r²SCAN+D3(BJ) run on W₃MoS₄O₄ [Pm] finished: unit cell volume = 175.7 Å³, number of formula units Z = 1
MACE-MPA-0 (machine-learned potential) run on InGaAlAs3 [Cc] finished: unit cell volume (Z = 4) = 610.6 Å³
r2SCAN meta-GGA run on Cu₅Ag₄ [I4/m] finished: unit cell volume = 257.7 Å³, number of formula units Z = 2
PET-MAD-S 1.6 (machine-learned potential) run on Cs2SiH6 [P-3m1] (remark: doubtful: it relaxed to a cell whose proportions differ from the given one's by over 8%) finished: unit cell volume = 142.8 Å³, number of atoms in the cell = 9, volume per atom = 15.87 Å³
PET-OMAD-S (machine-learned potential) run on IrGe [P6₃mc] finished: unit cell volume = 81.79 Å³, number of formula units Z = 2
PET-OMat-S (machine-learned potential) run on TiNb₅Ni₆ [Immm] finished: unit cell volume = 344.3 Å³, number of atoms in the cell = 24
GGA-PBEsol run on VNb₂CN₂ [P-6m2] finished: unit cell volume = 60.69 Å³, number of formula units Z = 1
r2SCAN meta-GGA run on SnTe₂ (tin ditelluride) [Pa-3] finished: unit cell volume (Z = 4) = 439.1 Å³, volume per atom = 36.59 Å³
r²SCAN+U run on PbLa₂MnO₆ [R3] finished: unit cell volume (hexagonal axes, Z = 3) = 431.7 Å³, volume per atom = 14.39 Å³
r²SCAN+rVV10 run on SnIr₂O₆ [Pbcn] finished: unit cell volume = 394.6 Å³, number of formula units Z = 4, volume per atom = 10.96 Å³
r2SCAN meta-GGA run on MgRhAg2 [P4/mmm] finished: unit cell volume (Z = 1) = 64.48 Å³
GGA-PBEsol run on YZn₂AlGa [Pmm2] finished: unit cell volume = 177.0 Å³, number of formula units Z = 2, volume per atom = 17.70 Å³
SevenNet-0 (machine-learned potential) run on HfNi₅As [P4/mmm] finished: unit cell volume = 92.09 Å³, number of atoms in the cell = 7
PET-OMat-S (machine-learned potential) run on La₂Cu₂CSi₂ [C2/m] finished: unit cell volume = 252.9 Å³, number of formula units Z = 2, volume per atom = 18.06 Å³
r2SCAN meta-GGA run on MgY₂ScO [P4/mmm] finished: unit cell volume = 105.3 Å³, number of atoms in the cell = 5
r2SCAN meta-GGA run on PrAg2Ge2 [I4/mmm] finished: unit cell volume (Z = 2) = 205.1 Å³
SevenNet-l3i5 (machine-learned potential) run on InAu7O4 [C2/m] (remark: doubtful: it relaxed to a cell whose proportions differ from the given one's by over 8%) finished: unit cell volume = 419.5 Å³, number of atoms in the cell = 24
HSE06 hybrid DFT run on alpha-ThSi2-type lanthanum disilicide finished: unit cell volume = 255.5 Å³, number of formula units Z = 4
r²SCAN+U run on TlFeCrF6 [P42/mmc] finished: unit cell volume (18 atoms) = 261.4 Å³
PET-OMAD-S (machine-learned potential) run on cubic strontium molybdenum trioxide finished: unit cell volume (5 atoms) = 61.81 Å³
r²SCAN+rVV10 run on NaSn₄S₈ [F-43m] finished: unit cell volume (52 atoms) = 1232 Å³, volume per atom = 23.70 Å³
r²SCAN+rVV10 run on CsRbCl [R3m] finished: unit cell volume (hexagonal axes, 9 atoms) = 513.8 Å³
MACE-MPA-0 (machine-learned potential) run on LiMnPO4 [Fdd2] (remark: not the ground state) finished: unit cell volume = 625.4 Å³, number of formula units Z = 8, volume per atom = 11.17 Å³
r2SCAN meta-GGA run on SrMgAg₅ [I-4m2] finished: unit cell volume (14 atoms) = 289.5 Å³
SevenNet-l3i5 (machine-learned potential) run on SrRuNiO₆ [P312] finished: unit cell volume (Z = 1) = 117.4 Å³
r2SCAN meta-GGA run on CaMg₄Cu₂ [Cmmm] finished: unit cell volume = 295.0 Å³, number of atoms in the cell = 14
MACE-MPA-0 (machine-learned potential) run on MoNi₇ [Fm-3m] finished: unit cell volume = 365.9 Å³, number of atoms in the cell = 32
HSE06+D3 run on NbTeSeI2 [C2/m] finished: unit cell volume = 639.6 Å³, number of atoms in the cell = 20
GGA-PBEsol run on cubic barium difluoride [Fm-3m] finished: unit cell volume = 234.1 Å³, number of atoms in the cell = 12, volume per atom = 19.51 Å³
PET-OMat-S (machine-learned potential) run on PtCu [I4₁/amd] finished: unit cell volume (8 atoms) = 111.4 Å³
SevenNet-0 (machine-learned potential) run on MgY₂HfO₆ [R3] finished: unit cell volume (hexagonal axes) = 391.7 Å³, number of formula units Z = 3
HSE06 hybrid DFT run on CsK3AuCl3 [Pm-3m] finished: unit cell volume (8 atoms) = 300.7 Å³